DFT results

Sr$_8$PtBi$_5$ (space group I$\bar{4}$), neutral N interstitial ($\mathrm{N_{i}}$), 28 atoms per supercell, pure elements as reference / PBEsol / energy of formation: -0.15 eV
ScAl$_5$N$_6$ (space group P3m1), neutral N self-interstitial ($\mathrm{N_{i}}$), 48 atoms per supercell, pure elements as reference / r2SCAN / energy of formation: 3.55 eV
V$_4$CrMn (space group P4/mmm), neutral Mn-on-vanadium antisite ($\mathrm{Mn_{V}}$) (next to 1 Cr, 4 Mn and 9 V), 24 atoms per supercell, pure elements as reference / LDA (remark: doubtful: it includes the strain energy of another functional's geometry) / energy of formation: 0.19 eV
In$_7$AsSb$_6$ (space group R3m), neutral Sb vacancy (VSb) (site 4 of 6), 42 atoms per supercell, pure elements as reference / HSE06 (remark: doubtful: it includes the strain energy of another functional's geometry) / energy of formation: 2.83 eV
Ta$_5$Ti$_3$C$_8$ (space group C222), neutral C vacancy (VC) (site 3 of 3), 32 atoms per supercell, pure elements as reference / PET-MAD-S 1.6 (machine-learned potential) / energy of formation: 1.03 eV
Ag$_{10}$In$_3$SnSb$_2$ (space group Pm), neutral In-on-Ag antisite (InAg) (site 3 of 10), 32 atoms per supercell, pure elements as reference / PET-OMAD-S (machine-learned potential) / energy of formation: 0.30 eV
Ti$_2$In$_2$N (space group R$\bar{3}$m), neutral N self-interstitial ($\mathrm{N_{i}}$), 35 atoms per supercell, pure elements as reference / MACE-MPA-0 (machine-learned potential) / energy of formation: 0.11 eV
Mg$_2$RhSi (space group P6$_3$/mmc), neutral Si vacancy (VSi), 32 atoms per supercell, pure elements as reference / HSE06 (remark: doubtful: it includes the strain energy of another functional's geometry) / energy of formation: 2.68 eV
TaPt$_2$S$_3$Se$_3$ (space group P3m1), neutral O interstitial ($\mathrm{O_{i}}$), 36 atoms per supercell, pure elements as reference / rVV10 / energy of formation: -1.29 eV
La2Rh3Au (space group R-3m), neutral Au vacancy, 24-atom cell, from the pure elements / PBEsol / energy of formation: 2.45 eV
tetragonal MnFeAs, neutral Mn vacancy (VMn), Mn-rich / r2SCAN / energy of formation: 0.27 eV
calcium thiogallate (CaGa$_2$S$_4$) (space group Cccm), neutral Ga vacancy (VGa), Ga-rich / r2SCAN / energy of formation: 5.05 eV
Hf9In2Al (space group P4/mmm), neutral Al-on-In antisite, 24-atom cell, from the pure elements / PBEsol / energy of formation: -0.21 eV
Nb2CAs MAX phase (space group P63/mmc), neutral C vacancy, C-rich / r2SCAN / energy of formation: 1.79 eV
SrNi$_4$O$_8$ (space group R$\bar{3}$m), neutral Ni vacancy (VNi), Wyckoff 9d, x = 0.5, y = 0, z = 0.5, nickel-rich growth / r2SCAN+U / energy of formation: 4.99 eV
ordered In$_{0.25}$Ga$_{0.75}$Sb (space group Pmm2), neutral In-on-Ga antisite (InGa) (site 1 of 2), 32 atoms per supercell, pure elements as reference / r2SCAN / energy of formation: 0.09 eV
RuIr$_5$ (space group Cmmm), neutral Ru vacancy (VRu), 36-site supercell, μ_Ru at the Ru-rich limit / r2SCAN+SOC (remark: doubtful: it includes the strain energy of another functional's geometry) / energy of formation: 2.11 eV
ordered InAs$_{0.5}$P$_{0.5}$ (space group I$\bar{4}$2d), neutral In vacancy (VIn), In-rich / r2SCAN+rVV10 (remark: ends as As on In's site beside a vacancy of As) / energy of formation: 3.71 eV
Na$_2$LaYSe$_4$ (space group P2/m), neutral La-on-Y antisite (LaY), 32 atoms per supercell, pure elements as reference / MACE-MPA-0 (machine-learned potential) / energy of formation: -0.16 eV
La$_2$Cu(SeO$_3$)$_4$ (space group P2$_1$/c), neutral Se vacancy (VSe), 4e site (0.13, 0.17, 0.37), under Se-rich conditions / r2SCAN / energy of formation: 4.77 eV
CsRbSn$_2$O$_3$ (space group R$\bar{3}$m), neutral Sn vacancy (VSn), 28 atoms per supercell, pure elements as reference / r2SCAN+D3(BJ) / energy of formation: 4.71 eV
Mg3MoO6 (space group R3), neutral Mg vacancy (site 3 of 3), 70-atom cell, from the pure elements / PBEsol / energy of formation: 8.15 eV
SrMg8Zn4 (space group C2/m), neutral Mg-on-Zn antisite, 26-atom cell, from the pure elements / r2SCAN+D3(BJ) / energy of formation: 0.38 eV
MgSc$_2$Ru$_4$Al (space group P4/mmm), neutral Mg vacancy (VMg), 32 atoms per supercell, pure elements as reference / r2SCAN+D3(BJ)-ATM / energy of formation: 3.47 eV